First-principles data

Calculations on cubic HfNb3C4 in Pm-3m, cubic with PET-OMat-S (machine-learned potential) yield a min. optical phonon freq. at Γ (imag. as negative) of 172.4 cm-1.
Calculations on cubic double perovskite Sr2GaSbO6 with r2SCAN yield an average volume per atom of 12.2 A^3/atom.
With HSE06 with r2SCAN's spin-orbit shift, we obtain for WTeS on In2Se3-tet a calculated band gap of the bottom layer of 1.50 eV and a calculated band gap of the top layer of 1.65 eV.
Calculations on gamma-MnO2 in C2/m, monoclinic (evaluated at temperature T = 300 K) with r2SCAN+U yield a median phonon group velocity (heat-carrying modes, κ_max direction) of 4.0 km s⁻¹ and a median lifetime of heat-carrying phonons along the direction of highest thermal conductivity of 15 ps.
Calculations on Cs6PbCl8 in R-3 with r2SCAN shifted to the HSE06 gap+SOC yield an index of refraction at 589 nm for light polarized perpendicular to the c-axis of 1.73 and a refractive index along the c axis at 589 nm of 1.72.
Calculations on a neutral antimony-site vacancy in rhombohedral BiSb3Te6 in R-3m, rhombohedral (Sb-rich regime) with r2SCAN+rVV10 yield a formation energy E_f of 0.74 eV.
With r2SCAN, we obtain for tetragonal Mn4Pt15Al in P4/mmm, tetragonal a worst-axis ρ0λ of 11.4 ×10⁻¹⁶ Ω m² and a spin polarization of the current of 22 %.
With r2SCAN+rVV10, we obtain for monoclinic CuZrSbO5 in P21/c, monoclinic an E_f of -2.14 eV atom⁻¹.
Calculations on rhombohedral Fr4ZnSb2 in R-3m, rhombohedral with r2SCAN+rVV10 yield a calculated electronic band gap of 0.78 eV.
With r2SCAN, we obtain for Cu3VSeS3 in R3m (remark: signs depend on the cell's orientation) a second-order NLO tensor element d31 of -5.75 pm/V, a second-order NLO tensor element d22 of -3.11 pm/V and a second-order NLO tensor element d33 of -0.49 pm/V.
Calculations on vanadium at the molybdenum position in C40 MoSi2 (1 of 9 replaced) with r2SCAN yield a calculated highest occupied to lowest unoccupied eigenvalue gap of 0.000 eV.
With r2SCAN, we obtain for tetragonal Ag6SiO4(SeO4) in I41/amd, tetragonal a B/G ratio of 3.39, a vl of 4.20 km s⁻¹, a vt of 1.93 km s⁻¹, an average sound velocity of 2.18 km s⁻¹, a θ_Debye of 269 K and a minimum lattice thermal conductivity of 0.77 W/m·K.